Simulation summary

CdSc4Ir2 (space group R-3m) | DFT-HSE06 | unit cell volume (hexagonal axes) 415.5 Å³ | number of atoms in the cell 21
Sn2ZnMgO6 (space group Pm) | PET-OMAD-S (machine-learned potential) | unit cell volume (20 atoms) 235.8 Å³
CoSiGe (space group F-43m) | DFT-HSE06 | unit cell volume 159.5 Å³ | number of atoms in the cell 12 | volume per atom 13.29 Å³
MgPdO3 (space group R-3) | DFT-r2SCAN | unit cell volume (hexagonal axes, Z = 6) 315.2 Å³ | volume per atom 10.51 Å³
B2 AgSc (space group Pm-3m) | r2SCAN+rVV10 | unit cell volume 39.32 Å³ | number of formula units Z 1 | volume per atom 19.66 Å³
SrRh6Ge3Si (space group P-6m2) | DFT-r2SCAN | unit cell volume 169.7 Å³ | number of atoms in the cell 11
Rb2CuInI6 (space group P21/c) | r2SCAN+rVV10 | unit cell volume 748.6 Å³ | number of formula units Z 2
ZrNbCN (space group R3m) | DFT-PBE | unit cell volume (hexagonal axes) 141.3 Å³ | number of atoms in the cell 12 | volume per atom 11.78 Å³
In2O (space group Pn-3m) | DFT-PBE | unit cell volume (6 atoms) 135.9 Å³
L10 PdMn (space group P4/mmm) | MS-PBEl | unit cell volume (Z = 1) 29.40 Å³ | volume per atom 14.70 Å³
ordered Hf0.5Ti0.5N (space group P4/mmm) | DFT-PBE | unit cell volume (4 atoms) 42.91 Å³ | volume per atom 10.73 Å³
Zn4AgLi3Pd4Ba4 (space group R3m) | PET-OMat-S (machine-learned potential) | unit cell volume (hexagonal axes, 48 atoms) 1214 Å³ | volume per atom 25.29 Å³